Computed values

PET-MAD-S 1.6 (machine-learned potential) predicts that Mg2Sc2Pt3 (space group R-3m) has a minimum optical phonon frequency ω_min at the Γ point (imaginary modes negative) of 68.31 1/cm.
PET-OMAD-S+D3(BJ) (machine-learned potential) gives AgHg2GaTe4 (space group #121) (+2.4% (001) biaxial strain, out-of-plane dimension fixed) a minimum optical phonon frequency ω_min at the Γ point (imaginary modes negative) of 23.63 1/cm.
WC predicts that NiAs-type PtSn (space group P63/mmc) (+0.8% biaxial strain in the (11-20) plane) has a minimum optical phonon frequency ω_min at the Γ point (imaginary modes negative) of 78.65 1/cm.
MACE-MPA-0 (machine-learned potential) gives Rh2PtNiAl4 (space group #166) (shear strain of +3% between the [1-100] and [0001] directions) a minimum optical phonon frequency ω_min at the Γ point (imaginary modes negative) of 85.89 1/cm.